Calculated properties

Formula	Symmetry	Functional	Result
ScRhAgIn	F4̄3m, #216	r²SCAN	5s orbital population per In atom (occupied states) 1.2; centroid of the occupied In 5s PDOS (EF = 0) -6.46 eV; 5p orbital population per In atom (occupied states) 2.6; centroid of the occupied In 5p PDOS (EF = 0) -2.99 eV
PtInGe	R3̄m, #166	r²SCAN	4s orbital population per Ge atom (occupied states) 1.5; centroid of the occupied Ge 4s PDOS (EF = 0) -8.65 eV; 4p orbital population per Ge atom (occupied states) 2.5; centroid of the occupied Ge 4p PDOS (EF = 0) -3.89 eV